Computed values

formula	theory	remark	result
Cmcm Sr3Sn2O7(100) deposited on Fd-3m Ge(100)	r²SCAN+rVV10	-	work of separation 0.971 J/m²; shortest nearest-neighbor distance across the interface 2.01 Å; interfacial dipole energy -3.59 eV
Pnma CaSnO3(100) deposited on Pnnm CaBr2(010)	r²SCAN+rVV10	-	work of separation 1.04 J/m²; shortest nearest-neighbor distance across the interface 2.25 Å; interfacial dipole energy -0.82 eV
F-43m ZrCoBi(110) on Pnma GeSe(001)	r²SCAN+rVV10	-	work of separation 1.47 J/m²; shortest nearest-neighbor distance across the interface 2.31 Å; interfacial dipole energy -0.790 eV
Ga(010)/ThO2(111) stack	r²SCAN+rVV10	this method failed a lab check: a work of adhesion's change between two substrates	work of separation 0.56 J/m²; adhesion energy Wad (capped at twice the metal's surface energy) 0.56 J/m²; contact angle θ 125 degrees
Fm-3m HfB12(110) deposited on Pnma FeB(110)	r²SCAN+rVV10	-	work of separation 3.88 J/m²; shortest nearest-neighbor distance across the interface 1.77 Å; contact potential -0.79 eV
P6_3/mmc NiSb(10-11) deposited on Pm-3m TmMg(100)	r²SCAN+rVV10	-	work of separation 3.72 J/m²; shortest nearest-neighbor distance across the interface 2.60 Å; contact potential 1.27 eV
Pm-3m BaMoO3(111) deposited on Pna2_1 MgGeN2(010)	r²SCAN+rVV10	this method failed a lab check: work of separation	work of separation 2.49 J/m²
Im-3m K(110) deposited on Pmmn Cu3Sn(021)	r²SCAN+rVV10	-	work of separation 1.01 J/m²; shortest nearest-neighbor distance across the interface 3.12 Å; contact potential -2.10 eV
Fm-3m MgS(100) deposited on C2/c SrSiO3(11-1)	r²SCAN+rVV10	-	work of separation 0.709 J/m²; shortest nearest-neighbor distance across the interface 1.95 Å; interfacial dipole energy 0.408 eV
Pm-3m NiAl(110) deposited on P4/nmm BiOBr(001)	r²SCAN+rVV10	this method failed a lab check: work of separation	work of separation 0.270 J/m²
I-42d AgInSe2(101) on C2/c Bi2Se3O10(100)	r²SCAN+rVV10	-	work of separation 0.34 J/m²; shortest nearest-neighbor distance across the interface 2.29 Å
Cmc2_1 Ca3Ti2O7(110) deposited on Cmcm Ta3N5(110)	r²SCAN+rVV10	-	work of separation 1.67 J/m²; shortest nearest-neighbor distance across the interface 1.93 Å; interfacial dipole energy -1.87 eV
Im-3m Ta(110) deposited on I4_1/amd HfSiO4(110)	r²SCAN+rVV10	this method failed a lab check: work of separation	work of separation 1.99 J/m²
Ag(001)/Mg-terminated KMgF3(001) stack	r²SCAN+rVV10	this method failed a lab check: a work of adhesion's change between two substrates	work of separation 0.470 J/m²; adhesion energy Wad (capped at twice the metal's surface energy) 0.473 J/m²; contact angle θ 129 degrees
I4/mmm WSi2(110) deposited on R-3m Bi2Te3(0001)	r²SCAN+rVV10	this method failed a lab check: work of separation	work of separation 1.38 J/m²
P-42_1c Pd4Se(001) deposited on I4/mmm TaNi2(110)	r²SCAN+rVV10	-	work of separation 4.21 J/m²; shortest nearest-neighbor distance across the interface 2.44 Å; contact potential -0.10 eV
Fm-3m Al(111) deposited on P6/mmm YbSi2(10-11), lattice match 4	r²SCAN+rVV10	-	work of separation 1.57 J/m²; shortest nearest-neighbor distance across the interface 2.49 Å
Fm-3m Pd(111) on P63/mmc Na3As(0001)	r²SCAN+rVV10	this method failed a lab check: work of separation	work of separation 1.37 J/m²
P-4m2 HgCdTe2(100) [zincblende (110)] deposited on I-42d AgInTe2(110), lattice match 2	r²SCAN+rVV10	-	work of separation 0.74 J/m²; distance between the closest film and substrate atoms 2.76 Å; dipole at the interface -0.19 eV
Pm-3m RuAl(100) deposited on P3_121 Te(10-10)	r²SCAN+rVV10	this method failed a lab check: work of separation	work of separation 3.63 J/m²
P3_121 B2O3(01-11) deposited on R3m MoS2(0001)	r²SCAN+rVV10	-	work of separation 0.252 J/m²; shortest nearest-neighbor distance across the interface 2.95 Å; interfacial dipole energy -0.0574 eV
F-43m GaN(110) deposited on R-3m RbSmSe2(10-14)	r²SCAN+rVV10	-	work of separation 1.29 J/m²; shortest nearest-neighbor distance across the interface 2.36 Å; interfacial dipole energy 1.48 eV
Pm-3m TiTc(100) on P213 RuGe(100)	r²SCAN+rVV10	this method failed a lab check: work of separation	work of separation 4.34 J/m²
Sn(100)/MoO2(−101) stack	r²SCAN+rVV10	-	work of separation 0.61 J/m²; adhesion energy Wad (capped at twice the metal's surface energy) 0.61 J/m²; contact angle θ 89 degrees; vertical distance across the interface 2.31 Å